First-principles data

[HSE06 hybrid DFT] C14H9ClF2O2S [No. 2]: calculated band gap = 4.3 eV
[HSE06 hybrid DFT] K3Ce2NpSe6 [No. 12]: calculated band gap = 2.0 eV
[r2SCAN meta-GGA] Co5Si3 [No. 193]: calculated band gap = 0.0 eV
[SCAN+rVV10] C22I14 [C2/m]: calculated band gap = 1.1 eV